Computed values

monoclinic Tl2CN2 (C2/m)
functional: r²SCAN
magnetic moment: 0.00 μB/formula unit

triclinic Hf3ZrO8 (P-1)
functional: r²SCAN
magnetic moment: 0.00 μB/formula unit